Calculated properties

At the r2SCAN level, IrPtGe (space group F-43m) shows a Fermi-level DOS projected onto Ir 5d orbitals (per eV per Ir atom) of 0.44, a Fermi-level DOS projected onto Pt 5d orbitals (per eV per Pt atom) of 0.19, a Fermi-level DOS projected onto Ge 4s orbitals (per eV per Ge atom) of 0.033 and a Fermi-level DOS projected onto Ge 4p orbitals (per eV per Ge atom) of 0.15.
At the r2SCAN level, Sm-type Y (space group R-3m) shows a Fermi-level DOS projected onto Y 4d orbitals (per eV per Y atom) of 0.68.
According to r2SCAN, Mg7Au (space group Fm-3m) has a Fermi-level DOS projected onto Au 5d orbitals (per eV per Au atom) of 0.067.
According to r2SCAN, WMnCo (space group Imma) has a Fermi-level DOS projected onto W 5d orbitals (per eV per W atom) of 0.61, a Fermi-level DOS projected onto Mn 3d orbitals (per eV per Mn atom) of 0.31 and a Fermi-level DOS projected onto Co 3d orbitals (per eV per Co atom) of 0.60.
At the r2SCAN level, YIr2Ga5 (space group Immm) shows a Fermi-level DOS projected onto Y 4d orbitals (per eV per Y atom) of 0.40, a Fermi-level DOS projected onto Ir 5d orbitals (per eV per Ir atom) of 0.45, a Fermi-level DOS projected onto Ga 4s orbitals (per eV per Ga atom) of 0.035 and a Fermi-level DOS projected onto Ga 4p orbitals (per eV per Ga atom) of 0.28.
At the r2SCAN level, Zr2PdAu3Al2 (space group P3m1) shows a Fermi-level DOS projected onto Zr 4d orbitals (per eV per Zr atom) of 1.00, a Fermi-level DOS projected onto Pd 4d orbitals (per eV per Pd atom) of 0.29, a Fermi-level DOS projected onto Au 5d orbitals (per eV per Au atom) of 0.14 and a Fermi-level DOS projected onto Al 3p orbitals (per eV per Al atom) of 0.43.
According to r2SCAN, Mg2RhIn2 (space group Ibam) has a Fermi-level DOS projected onto Rh 4d orbitals (per eV per Rh atom) of 0.48, a Fermi-level DOS projected onto In 5s orbitals (per eV per In atom) of 0.10 and a Fermi-level DOS projected onto In 5p orbitals (per eV per In atom) of 0.61.
According to r2SCAN, ErNiBC (space group P4/nmm) has a Fermi-level DOS projected onto Er 5d orbitals (per eV per Er atom) of 0.18, a Fermi-level DOS projected onto Ni 3d orbitals (per eV per Ni atom) of 0.19, a Fermi-level DOS projected onto B 2p orbitals (per eV per B atom) of 0.10 and a Fermi-level DOS projected onto C 2p orbitals (per eV per C atom) of 0.093.
At the r2SCAN level, Hf2ZrIr (space group P4/mmm) shows a Fermi-level DOS projected onto Hf 5d orbitals (per eV per Hf atom) of 0.75, a Fermi-level DOS projected onto Zr 4d orbitals (per eV per Zr atom) of 0.61 and a Fermi-level DOS projected onto Ir 5d orbitals (per eV per Ir atom) of 0.62.
According to r2SCAN, CrPd12Pt3 (space group P4/mmm) has a Fermi-level DOS projected onto Cr 3d orbitals (per eV per Cr atom) of 1.50, a Fermi-level DOS projected onto Pd 4d orbitals (per eV per Pd atom) of 1.21 and a Fermi-level DOS projected onto Pt 5d orbitals (per eV per Pt atom) of 1.41.
At the r²SCAN+rVV10 level, ErSb (space group Pm-3m) shows a Fermi-level DOS projected onto Er 5d orbitals (per eV per Er atom) of 0.49, a Fermi-level DOS projected onto Sb 5s orbitals (per eV per Sb atom) of 0.011 and a Fermi-level DOS projected onto Sb 5p orbitals (per eV per Sb atom) of 0.32.
According to r2SCAN, Ca3MgGa (space group Cmcm) has a Fermi-level DOS projected onto Ca 3d orbitals (per eV per Ca atom) of 0.54, a Fermi-level DOS projected onto Ga 4s orbitals (per eV per Ga atom) of 0.015 and a Fermi-level DOS projected onto Ga 4p orbitals (per eV per Ga atom) of 0.72.
At the r2SCAN level, LaPtAl4Ge2 (space group R-3m) shows a Fermi-level DOS projected onto La 5d orbitals (per eV per La atom) of 0.26, a Fermi-level DOS projected onto La 4f orbitals (per eV per La atom) of 0.049, a Fermi-level DOS projected onto Pt 5d orbitals (per eV per Pt atom) of 0.084, a Fermi-level DOS projected onto Al 3p orbitals (per eV per Al atom) of 0.14, a Fermi-level DOS projected onto Ge 4s orbitals (per eV per Ge atom) of 0.006 and a Fermi-level DOS projected onto Ge 4p orbitals (per eV per Ge atom) of 0.15.
According to r2SCAN, SrMgAl2 (space group Cmcm) has a Fermi-level DOS projected onto Sr 4d orbitals (per eV per Sr atom) of 0.53 and a Fermi-level DOS projected onto Al 3p orbitals (per eV per Al atom) of 0.40.
According to r2SCAN, Zn3Ga12Al (space group P-1) has a Fermi-level DOS projected onto Zn 3d orbitals (per eV per Zn atom) of 0.011, a Fermi-level DOS projected onto Ga 4s orbitals (per eV per Ga atom) of 0.085, a Fermi-level DOS projected onto Ga 4p orbitals (per eV per Ga atom) of 0.24 and a Fermi-level DOS projected onto Al 3p orbitals (per eV per Al atom) of 0.21.
According to r2SCAN, IrPdAl2 (space group P4/mmm) has a Fermi-level DOS projected onto Ir 5d orbitals (per eV per Ir atom) of 0.16, a Fermi-level DOS projected onto Pd 4d orbitals (per eV per Pd atom) of 0.17 and a Fermi-level DOS projected onto Al 3p orbitals (per eV per Al atom) of 0.17.
According to r²SCAN+rVV10, Sr3RhBi3 (space group C2/m) has a Fermi-level DOS projected onto Sr 4d orbitals (per eV per Sr atom) of 0.28, a Fermi-level DOS projected onto Rh 4d orbitals (per eV per Rh atom) of 0.93, a Fermi-level DOS projected onto Bi 6s orbitals (per eV per Bi atom) of 0.019 and a Fermi-level DOS projected onto Bi 6p orbitals (per eV per Bi atom) of 0.48.
According to r2SCAN, Ni5Cu (space group P-6m2) has a Fermi-level DOS projected onto Ni 3d orbitals (per eV per Ni atom) of 1.17 and a Fermi-level DOS projected onto Cu 3d orbitals (per eV per Cu atom) of 0.11.
At the r2SCAN level, Sc5Pt4Sn (space group P4/mmm) shows a Fermi-level DOS projected onto Sc 3d orbitals (per eV per Sc atom) of 0.61, a Fermi-level DOS projected onto Pt 5d orbitals (per eV per Pt atom) of 0.22, a Fermi-level DOS projected onto Sn 5s orbitals (per eV per Sn atom) of 0.071 and a Fermi-level DOS projected onto Sn 5p orbitals (per eV per Sn atom) of 0.22.
At the r2SCAN level, SrNi3 (space group R-3m) shows a Fermi-level DOS projected onto Sr 4d orbitals (per eV per Sr atom) of 0.14 and a Fermi-level DOS projected onto Ni 3d orbitals (per eV per Ni atom) of 1.06.
At the r2SCAN level, Nb14IrGa (space group Cmmm) shows a Fermi-level DOS projected onto Nb 4d orbitals (per eV per Nb atom) of 0.75, a Fermi-level DOS projected onto Ir 5d orbitals (per eV per Ir atom) of 0.31, a Fermi-level DOS projected onto Ga 4s orbitals (per eV per Ga atom) of 0.059 and a Fermi-level DOS projected onto Ga 4p orbitals (per eV per Ga atom) of 0.29.
According to r2SCAN, Sc2RuRh (space group P4/mmm) has a Fermi-level DOS projected onto Sc 3d orbitals (per eV per Sc atom) of 0.41, a Fermi-level DOS projected onto Ru 4d orbitals (per eV per Ru atom) of 0.29 and a Fermi-level DOS projected onto Rh 4d orbitals (per eV per Rh atom) of 0.29.
At the r²SCAN+rVV10 level, CuAuIn2Se4 (space group I-42m) shows a Fermi-level DOS projected onto Cu 3d orbitals (per eV per Cu atom) of 0.015, a Fermi-level DOS projected onto Au 5d orbitals (per eV per Au atom) of 0.008, a Fermi-level DOS projected onto In 5s orbitals (per eV per In atom) of 0.00, a Fermi-level DOS projected onto In 5p orbitals (per eV per In atom) of 0.00 and a Fermi-level DOS projected onto Se 4p orbitals (per eV per Se atom) of 0.008.
According to r2SCAN, Fe2Ir3 (space group R-3m) has a Fermi-level DOS projected onto Fe 3d orbitals (per eV per Fe atom) of 0.72 and a Fermi-level DOS projected onto Ir 5d orbitals (per eV per Ir atom) of 0.87.